Simulation summary

Compound; Space group; Method; Remark; Result; expt.
Cl1 Cs6 Dy21 S34; C2/m; r2SCAN+rVV10; 4f levels left out; "hull distance 0.0 meV per atom; theoretical density 5.23 g/cm3"; -
O8 Se2 V1 Y1; Aem2; r2SCAN; -; "hull distance 14 meV per atom; energy of cohesion 5.04 eV atom⁻¹; theoretical density 4.57 g/cm3"; O8 Se2 V1 Y1 (phase not stated): density 4.571 g/cm³ (orthorhombic, space group Amb2 setting, X-ray diffraction)
Cl3 Cs8 F3 O1; R-3m; r2SCAN+rVV10; -; "hull distance 38 meV per atom; energy of cohesion 3.36 eV atom⁻¹; theoretical density 3.99 g/cm3"; -
C14H15N3OS; P21; r2SCAN+rVV10; -; "hull distance 205 meV per atom; energy of cohesion 4.88 eV atom⁻¹; theoretical density 1.48 g/cm3"; -
SrAl2Cm2O7; I4/mmm; r2SCAN; -; "hull distance 0.0 meV per atom; energy of cohesion 6.46 eV atom⁻¹; theoretical density 8.94 g/cm3; total magnetic moment 0.00 μB per formula unit; ΔEf with SOC -3.416 eV atom⁻¹"; -
Am1 B1 O5 Si1; P31; r2SCAN; One compound that might be among its lowest competing phases, Am3Si2O7(BO3) (structure by analogy, space group Pbca, with 128 atoms in its primitive cell), went uncalculated, so the energy above the hull may be too low; hull distance 0.0 meV per atom; -
Rb3Tl2AgBr6; C2/m; r2SCAN+rVV10; -; "hull distance 54 meV per atom; energy of cohesion 2.94 eV atom⁻¹; theoretical density 4.91 g/cm3; ΔEf with SOC -1.305 eV atom⁻¹"; -
As1 Cr1 Mn1 O6; P42nm; r2SCAN+U; -; "hull distance 1 meV per atom; theoretical density 5.46 g/cm3"; -
Ag2 Cl5 Cu2; P21/m; r2SCAN+rVV10; -; "hull distance 40 meV per atom; energy of cohesion 3.03 eV atom⁻¹; theoretical density 4.61 g/cm3"; -
O12 Rb2 V1 W3; C2/m; r2SCAN+U; -; "hull distance 14 meV per atom; theoretical density 6.05 g/cm3"; -
TmNi2SbO6; R3; r2SCAN+U; 4f levels left out; "hull distance 27 meV per atom; theoretical density 7.38 g/cm3; net magnetic moment excluding 4f moments 0.00 μB per formula unit; ΔEf with SOC -2.124 eV atom⁻¹"; -
Ag1 Br6 Np1; C2/m; r2SCAN+rVV10; -; "hull distance 1 meV per atom; energy of cohesion 3.24 eV atom⁻¹; theoretical density 5.44 g/cm3; ΔEf with SOC -1.115 eV atom⁻¹"; -
C16H12O; P-1; r2SCAN+rVV10; -; "hull distance 192 meV per atom; energy of cohesion 5.35 eV atom⁻¹; theoretical density 1.38 g/cm3"; -
Eu(OH)F; C2/m; r2SCAN; -; "hull distance 94 meV per atom; energy of cohesion 4.73 eV atom⁻¹; theoretical density 5.63 g/cm3"; -
Cs1 F4 Pd1 Rb1; Pmmm; r2SCAN; -; "hull distance 2 meV per atom; energy of cohesion 3.67 eV atom⁻¹; theoretical density 4.19 g/cm3"; -
C8H8Br2F2; P21/c; r2SCAN+rVV10; -; "hull distance 263 meV per atom; energy of cohesion 4.44 eV atom⁻¹; theoretical density 2.33 g/cm3"; -
nickel(II) metavanadate (NiV2O6); P-31m; r2SCAN+U; -; "hull distance 90 meV per atom; theoretical density 4.83 g/cm3"; -
Br1 Cl1 P2 Sr4; P2/m; r2SCAN+rVV10; -; "hull distance 9 meV per atom; energy of cohesion 4.11 eV atom⁻¹; theoretical density 3.60 g/cm3"; -
CuSeO3; P21/m; r2SCAN+rVV10; -; "hull distance 34 meV per atom; energy of cohesion 3.87 eV atom⁻¹; theoretical density 4.61 g/cm3"; -
Cs2 Ir1 O6 Pd1; P-3m1; r2SCAN; -; "hull distance 6 meV per atom; energy of cohesion 4.00 eV atom⁻¹; theoretical density 5.92 g/cm3; ΔEf with SOC -1.045 eV atom⁻¹"; -
C4H12F2Ga2N2O8P2; P-1; r2SCAN+rVV10; -; "hull distance 65 meV per atom; energy of cohesion 4.55 eV atom⁻¹; theoretical density 2.80 g/cm3"; -
Ca1 Ga2 O7 Sb2; R32; r2SCAN; -; "hull distance 56 meV per atom; energy of cohesion 4.72 eV atom⁻¹; theoretical density 4.67 g/cm3; ΔEf with SOC -1.988 eV atom⁻¹"; -
Cl1 Cs4 H1 Se1; I4mm; r2SCAN+rVV10; -; "hull distance 61 meV per atom; energy of cohesion 2.61 eV atom⁻¹; theoretical density 3.90 g/cm3"; -
AgI3O8; Pnc2; r2SCAN; -; "hull distance 0.0 meV per atom; energy of cohesion 2.71 eV atom⁻¹; theoretical density 5.21 g/cm3; ΔEf with SOC -0.249 eV atom⁻¹"; -